DFT results

formula, theory, remark, result
Si-Ge-O glass (cation ratio Si:Ge = 94:6), r2SCAN+rVV10, a learned potential made the glass; the cells have voids; this method failed its lab check; its conductivities tend to be low, Allen-Feldman thermal conductivity (600 K) 1.08 W/(m K)
amorphous Sb27Ge8Se57Te8, r2SCAN+rVV10, a learned potential made the glass; this method failed its lab check; its conductivities tend to be low, Allen-Feldman thermal conductivity (600 K) 0.151 W/(m K)
"zinc tin tungsten silicon oxide glass (Sn/(Zn+Sn+W+Si) = 0.27, W/(Zn+Sn+W+Si) = 0.18, Si/(Zn+Sn+W+Si) = 0.13)", r2SCAN+rVV10, a learned potential made the glass; this method failed its lab check; its conductivities tend to be low, Allen-Feldman thermal conductivity (600 K) 0.691 W/(m K)
"SiC glass (atomic ratio Si:C = 5:95, mass density 2.289 g cm⁻³)", r2SCAN+rVV10, a learned potential made the glass; this method failed its lab check; its conductivities tend to be low, Allen-Feldman thermal conductivity (100 K) 0.449 W/(m K); Allen-Feldman thermal conductivity (150 K) 0.790 W/(m K); Allen-Feldman thermal conductivity (200 K) 1.11 W/(m K); Allen-Feldman thermal conductivity (250 K) 1.40 W/(m K); Allen-Feldman thermal conductivity (400 K) 2.00 W/(m K); Allen-Feldman thermal conductivity (500 K) 2.25 W/(m K)
"tantalum gallium titanium oxide glass (Ga/(Ta+Ga+Ti) = 0.37, Ti/(Ta+Ga+Ti) = 0.25)", r2SCAN+rVV10, a learned potential made the glass; this method failed its lab check; its conductivities tend to be low, Allen-Feldman thermal conductivity (100 K) 0.391 W/(m K); Allen-Feldman thermal conductivity (150 K) 0.533 W/(m K); Allen-Feldman thermal conductivity (200 K) 0.637 W/(m K); Allen-Feldman thermal conductivity (250 K) 0.715 W/(m K); Allen-Feldman thermal conductivity (400 K) 0.848 W/(m K); Allen-Feldman thermal conductivity (500 K) 0.892 W/(m K)
"silicon tantalum zirconium oxide glass (Ta/(Si+Ta+Zr) = 0.32, Zr/(Si+Ta+Zr) = 0.24)", r2SCAN+rVV10, a learned potential made the glass; this method failed its lab check; its conductivities tend to be low, Allen-Feldman thermal conductivity (100 K) 0.345 W/(m K); Allen-Feldman thermal conductivity (150 K) 0.462 W/(m K); Allen-Feldman thermal conductivity (200 K) 0.544 W/(m K); Allen-Feldman thermal conductivity (250 K) 0.605 W/(m K); Allen-Feldman thermal conductivity (400 K) 0.715 W/(m K); Allen-Feldman thermal conductivity (500 K) 0.755 W/(m K)
"Se-S-Ge-Te glass (22 at.% S, 19 at.% Ge and 12 at.% Te, balance Se)", r2SCAN+rVV10, a learned potential made the glass; this method failed its lab check; its conductivities tend to be low, Allen-Feldman thermal conductivity (600 K) 0.126 W/(m K)